formula; space group; functional; result
K4UO2(PO4)2; P42/nmc; r²SCAN; "Fröhlich electron-phonon coupling parameter for holes 15.3; effective longitudinal optical phonon frequency 45 meV"
orthorhombic BiVO4; -; r²SCAN; "Fröhlich electron-phonon coupling parameter for holes 3.69; h⁺ polaron binding energy 160 meV; polaronic hole mass 3.4 m_0; effective longitudinal optical phonon frequency 41 meV"
SrBiNbO6; P-31c; r²SCAN; "Fröhlich electron-phonon coupling parameter for holes 6.10; effective longitudinal optical phonon frequency 57 meV"
GaAlS3; Cmc21; r2SCAN+rVV10 and r2SCAN; "Fröhlich electron-phonon coupling parameter for holes 1.50; h⁺ polaron binding energy 77 meV; polaronic hole mass 1.6 m_0; effective longitudinal optical phonon frequency 50 meV"
SrCa8Sb6; R-3; r2SCAN+rVV10 and r2SCAN; "Fröhlich electron-phonon coupling parameter for holes 1.12; h⁺ polaron binding energy 26 meV; polaronic hole mass 0.59 m_0; effective longitudinal optical phonon frequency 23 meV"
AgSc(CO3)2; C2/c; r²SCAN; "Fröhlich electron-phonon coupling parameter for holes 9.84; effective longitudinal optical phonon frequency 60 meV"
WMoSe4; P-6m2; r2SCAN+rVV10 and r2SCAN; "Fröhlich electron-phonon coupling parameter for holes 0.026; h⁺ polaron binding energy 0.89 meV; polaronic hole mass 0.92 m_0; effective longitudinal optical phonon frequency 34 meV"
B2AsP; P-4m2; r²SCAN; "Fröhlich electron-phonon coupling parameter for holes 0.007; h⁺ polaron binding energy 0.61 meV; polaronic hole mass 0.32 m_0; effective longitudinal optical phonon frequency 87 meV"
Al5P3S3; Pmm2; r²SCAN; "Fröhlich electron-phonon coupling parameter for holes 1.40; h⁺ polaron binding energy 77 meV; polaronic hole mass 2.3 m_0; effective longitudinal optical phonon frequency 51 meV"
C5H9N2O8Y; C2221; r2SCAN+rVV10 and r2SCAN; "Fröhlich electron-phonon coupling parameter for holes 10.8; effective longitudinal optical phonon frequency 46 meV"
Ga2TiF8; C2/m; r2SCAN+U; "Fröhlich electron-phonon coupling parameter for holes 4.96; h⁺ polaron binding energy 302 meV; effective longitudinal optical phonon frequency 57 meV"